Simulation summary

Crystal & Space group & System & Theory & Result \\
\hline
Cs2KAt3 & P-3m1, No. 164 & - & r2SCAN+rVV10 shifted to the HSE06 gap & photon energy at which the direct absorption coefficient reaches 1 μm⁻¹ 4.05 eV; calculated absorption onset energy minus bandgap 0.03 eV; photon energy at which the direct absorption coefficient reaches 10 μm⁻¹ 4.91 eV; direct absorption coefficient at 589 nm 0.00 per μm; photovoltaic efficiency limit of a 0.5 μm film from direct optical transitions 0.0 % \\
lead manganese chloride (Pb5Mn3Cl16) & Cm, No. 8 & - & r2SCAN+U+rVV10 & modulus of the Mn atomic spin moment with SO coupling 4.50 μB; total spin moment M_spin with spin–orbit coupling (SOC) 5.00 μB per formula unit \\
magnesium tin selenide (MgSn2Se3) & P-3m1, No. 164 & - & DFT-PBEsol & density 5.608 g cm⁻³; mean nearest-neighbour (NN) spacing 2.870 Å; cell parameter a 4.109 Å; cell parameter along the c axis 10.10 Å; mean distance between the magnesium site and the 6 closest atoms 2.786 Å \\
Ba5V3O12F & P63/m & - & DFT-r2SCAN & F_vib(50 K) 59 meV/atom; F_vib(100 K) 56 meV/atom; F_vib(200 K) 42 meV/atom; F_vib(298 K) 19 meV/atom; F_vib(600 K) -89 meV/atom; F_vib(1000 K) -287 meV/atom \\
NbAg2Au8 intermetallic & C2/m, No. 12 & - & DFT-r2SCAN & electric field gradient V_zz at Nb 2.28 ×10²¹ V/m²; η_Q(Nb) 0.44; unsigned quadrupole coupling constant (QCC) of Nb 17.6 MHz; highest Nb NQR frequency 2.89 MHz; electric field gradient V_zz at Ag -1.11 ×10²¹ V/m² \\
MgAl2O4 & Cmcm & Cr on Mg's site & r2SCAN with HSE06 band edges & PL FWHM (300 K, hole capture, initial charge 0) 0.80 eV \\
benzonitrile & C2/c, No. 15 & - & r2SCAN+rVV10 & formation energy from the elements 0.20 eV/atom \\
C8H6S2 & P21/c, No. 14 & - & r2SCAN+rVV10 & formation energy relative to the convex hull 193 meV/atom; atomization energy per atom 5.04 eV/atom; density 1.50 g cm⁻³ \\